r²SCAN+U run on SrCuW2O8 [P-1] finished: unsigned on-site spin magnetic moment (Cu, w/ SOC) = 0.70 Bohr magnetons
HSE06 with spin–orbit coupling run on GaAsSb (Sb content 87.5%)/InAs on InAs(110) finished: conduction-band offset (InAs minus GaAs0.125Sb0.875) = -0.733 eV, valence-band offset (GaAs0.125Sb0.875 minus InAs) = 0.574 eV, calculated bandgap of GaAs0.125Sb0.875 = 0.459 eV, calculated bandgap of InAs = 0.300 eV
r2SCAN run on Hf2RhPt9 [P4/mmm] finished: calculated band gap with SOC = 0.00 eV
r2SCAN run on InPt2Sc [Cmcm] finished: hyperbolic bandwidth = 0.00 eV, average interband ε₂ between 800 and 2500 nm = 41
r2SCAN run on amorphous Fe60P24B10Ta6 (remark: a learned potential made the glass) finished: gravimetric density = 7.612 g/cm³, energy of formation = -0.157 eV/atom
r2SCAN run on RbTlCeF6 [P42nm] finished: density of states effective mass for electrons = 49 m0, Nc at 300 K = 8.7e+21 cm^-3, energy separation to the next conduction band = 0.00 eV, hole mass = 17 m0, density of states effective mass of holes = 21 m0, valence band effective density of states Nv at 300 K = 2.5e+21 cm^-3
PBEsol run on Mo2S3 [P21/m] finished: ΔEf = -0.82 eV/atom [experiment: formation enthalpy -407.1 kJ/mol (monoclinic, 298 K)]
MACE-MPA-0 (machine-learned potential) run on CoMn [Pm-3m], (110)-plane biaxial strain: +3.6%, cell clamped out of plane finished: frequency of the lowest Γ-point optical mode (negative values denote imaginary frequencies) = 191.5 cm⁻¹
HSE06 run on TiLi2K2Se4 [I-42m] finished: calculated band gap = 3.23 eV
r2SCAN run on AgSc2S4 [Fd-3m] finished: unscreened Drude ħω_p = 2.56 eV, lowest plasmon excitation energy = 1.47 eV, above-plasmon transparency window width = 0.00 eV, absorptance averaged over the solar spectrum in the opaque limit = 69 %, luminous transmittance T_lum for a 10 nm thin film = 84 %, average interband ε₂ between 800 and 2500 nm = 8.0
r²SCAN+U run on TaZr2MnO8 [C2/m] finished: Ta–O nearest-neighbor distance = 1.95 angstrom, Mn–O nearest-neighbor distance = 1.96 angstrom, Zr–O nearest-neighbor distance = 2.05 angstrom
r2SCAN run on MgP2(100) [I4122] (remark: may be polar) finished: γ_surf = 0.83 J/m^2
r²SCAN+rVV10 shifted to the HSE06 gap run on C7H8N2S [P21/c] finished: refractive index in the long-wavelength limit = 1.83, ε_inf = 3.35, optical constant n at 589 nm = 1.89, optical anisotropy Δn in the long-wavelength limit = 0.187, birefringence at 589 nm = 0.206, Abbe value = 20
PBEsol run on AuAg2RbS2 [C2/m], -0.8% isotropic strain within the (010) plane finished: frequency of the lowest Γ-point optical mode (negative values denote imaginary frequencies) = 49.94 cm⁻¹, mean high-frequency relative permittivity = 5.764, directionally averaged long-wavelength refractive index = 2.401
r2SCAN run on In3Yb, film with its surfaces parallel to the (111) planes, roughly 8 Å in thickness, outermost In sites occupied by Sn (remark: doubtful) finished: electronic density of states near the Fermi level (within about 0.2 eV) = 1.249 states/eV per atom
HSE06 run on ScCu4Au [F-43m], on the lattice of ScNi4Au (remark: without LO-TO splitting) finished: highest Γ-point phonon frequency = 368 cm⁻¹